r²SCAN gives the Sr-Pd-Ga compound SrPd4Ga8 (space group I4/mmm) a density of states at the Fermi energy of 0.32 per eV per atom. r²SCAN gives the Y-Pd-Cu-Sn compound YPdCuSn (space group F-43m) a density of states at the Fermi energy of 0.32 per eV per atom. r²SCAN predicts that Sc6Mg2N (scandium magnesium nitride) (space group Fm-3m) has a density of states at the Fermi energy of 0.67 per eV per atom. r²SCAN gives AlIrO4 (aluminum iridium oxide) (space group Cmmm) a density of states at the Fermi energy of 0.033 per eV per atom. r²SCAN predicts that NbCuGe (niobium copper germanide) (space group Pnma) has a density of states at the Fermi energy of 0.095 per eV per atom. r²SCAN predicts that the Hf-Cr-Pt compound HfCr3Pt12 (space group P4/mmm) has a density of states at the Fermi energy of 1.16 per eV per atom. r²SCAN predicts that the La-Ir-Pt compound La3IrPt2 (space group C2/m) has a density of states at the Fermi energy of 0.55 per eV per atom. r²SCAN predicts that Sc4CuC2 (scandium copper carbide) (space group Cmcm) has a density of states at the Fermi energy of 0.48 per eV per atom. r²SCAN gives the Y-Mg-Pt compound YMg2Pt (space group Cmcm) a density of states at the Fermi energy of 0.52 per eV per atom. r²SCAN gives Mg2Pd21P6 (magnesium palladium phosphide) (space group Fm-3m) a density of states at the Fermi energy of 0.28 per eV per atom. r²SCAN gives the Sr-Mg-Zn compound SrMg3Zn2 (space group C2/m) a density of states at the Fermi energy of 0.54 per eV per atom. r²SCAN gives the Ca-Mg-Ag compound CaMgAg (space group Pnma) a density of states at the Fermi energy of 0.50 per eV per atom.